First-principles data

According to DFT-PBEsol, GaInAs2 at +2% strain has an energy above the binaries of 20.0 meV per atom.
According to DFT-PBEsol, a 1.6 µm, 1×10¹⁵ cm⁻³ doped GaP layer has an energy above the binaries of 0.0 meV per atom.
According to DFT-PBEsol, a 1.4 µm thick GaIn₃P₄ layer with a doping concentration of 3 × 10¹⁶ cm⁻³ has an energy above the binaries of 16.0 meV per atom.